Simulation summary

According to DFT-LDA, Ge3Si2C in I-4m2 has a bulk modulus of 97 GPa.
According to DFT-LDA, AuAlSnSe4 (gold aluminum tin selenide) in I-4 has a CBM effective mass of 0.07 mₑ.
According to r2SCAN+U, TaWO4 (tantalum tungsten oxide) in Cmmm has an elastic tensor component C44 of 43.1 GPa, an elastic tensor component C55 of 145 GPa and an elastic tensor component C66 of 17.3 GPa.
According to PET-OMat-S (machine-learned potential), the Ni-Cu-Al compound Ni2CuAl3 in Cmmm has a volume per atom of 12.4 Å^3/atom.